According to DFT (PBE), Ta₃S₂ (space group Aem2) has a unit cell volume (Z = 8) of 739.0 Å³ and a volume per atom of 18.48 Å³.
According to vdW-DF3-opt2, C₃₂H₂₆N₂O₄ (space group P1̄) (remark: doubtful: the cell isn't fully relaxed) has a unit cell volume (64 atoms) of 542.8 Å³ and a volume per atom of 8.482 Å³.
According to BEEF-vdW, KLaSi₂O₆ (space group Fm3̄m) has a unit cell volume (Z = 4) of 404.7 Å³.
At the r2SCAN meta-GGA level, ReTeS (space group F4̄3m) shows a unit cell volume of 1040 Å³ and a number of atoms in the cell of 48.
According to DFT (PBEsol), rock salt zinc(II) oxide has a unit cell volume (Z = 4) of 77.52 Å³.
At the PBE+U level, EuSmB₁₂ (space group Fm3̄m) shows a unit cell volume of 569.5 Å³, a number of atoms in the cell of 56 and a volume per atom of 10.17 Å³.
According to r2SCAN meta-GGA, Sr3Ag2Sn7 (space group P2/m) has a unit cell volume (12 atoms) of 340.2 Å³.
At the MACE-MPA-0 (machine-learned potential) level, CeBiTe (space group P4/nmm) shows a unit cell volume (6 atoms) of 190.1 Å³.
At the PET-OMat-S (machine-learned potential) level, ThGa (space group R-3m) (remark: doubtful: it relaxed to a cell whose proportions differ from the given one's by over 8%) shows a unit cell volume (hexagonal axes, Z = 3) of 168.4 Å³ and a volume per atom of 28.07 Å³.
According to DFT (PBE), CuPt-type InAlP₂ has a unit cell volume (hexagonal axes, 12 atoms) of 282.0 Å³.
According to revPBE, LaInSb (space group I41md) has a unit cell volume of 392.4 Å³ and a number of formula units Z of 4.
According to r2SCAN meta-GGA, CsLiI₂ (space group P4/nmm) has a unit cell volume of 336.8 Å³ and a number of atoms in the cell of 8.